Calculated properties

[DFT-PBEsol] Sc2AlN3 [P-3m1]: conventional cell volume (Z = 1) = 61.42 Å³
[DFT-r2SCAN] YMg3Au4 [P4/mmm]: volume of the conventional unit cell = 153.0 Å³, number of formula units Z = 1
[DFT-PBEsol] Y2Sc3 [I4/mmm]: volume of the unit cell (10 atoms) = 263.9 Å³
[DFT-r2SCAN] cubic Laves phase HfZn2: unit cell volume (Z = 8) = 386.2 Å³
[DFT-r2SCAN] AlP2O5N [Fmm2]: unit cell volume = 1284 Å³, number of formula units Z = 8
[DFT-PBEsol] BaMg2Ag2Ga2 [R-3m]: cell volume (hexagonal axes, 21 atoms) = 474.0 Å³
[DFT-PBEsol] Mg4ZrAg [P4/mmm]: unit cell volume (6 atoms) = 122.2 Å³, volume per atom = 20.37 Å³
[SevenNet-l3i5 (machine-learned potential)] Ti3GaO6 [R3]: volume of the conventional unit cell (hexagonal axes) = 317.4 Å³, number of atoms in the cell = 30